Simulation summary

compound  space group  method  unit cell volume (hexagonal axes) [Å³]  number of formula units Z
Zr<sub>8</sub>Pb<sub>2</sub>C<sub>7</sub>  R-3m, no. 166  DFT-PBEsol  759.4  3